Computed values

Formula, Space group, Functional, Cell volume (24 atoms) [Å³]
ordered Mo0.25W0.75Rh2, Cm, r²SCAN, 341.7